Simulation summary

At the PBE+D3(BJ) level, HfCl4 (P2/c) shows a cell volume V (Z = 2) of 269.8 Å³ and a volume per atom of 26.98 Å³.

According to r2SCAN+SOC, Lu$_2$S (P6$_3$mc) has a cell volume (6 atoms) of 139.9 Å³.

At the r2SCAN+rVV10 level, Y$_2$TaTe$_5$ (P$\bar{1}$) shows a conventional cell volume (Z = 4) of 1045 Å³.

According to DFT (PBEsol), cesium auride (Pm$\bar{3}$m) has a unit-cell volume (Z = 1) of 73.00 Å³ and a volume per atom of 36.50 Å³.

According to WC, ScInPbCl$_6$ (P312) has a conventional cell volume (Z = 1) of 265.6 Å³ and a volume per atom of 29.51 Å³.

At the r2SCAN-L level, Pt$_2$Ni$_2$GeSi (P4mm) shows a cell volume V of 80.26 Å³, a number of formula units Z of 1 and a volume per atom of 13.38 Å³.

According to r2SCAN meta-GGA, Sc$_2$PdAg (P4/mmm) has a unit cell volume of 75.59 Å³ and a number of formula units Z of 1.

At the DFT (PBE) level, Cu2GeTe3 (Cc) shows a volume of the conventional unit cell of 687.9 Å³, a number of formula units Z of 4 and a volume per atom of 28.66 Å³.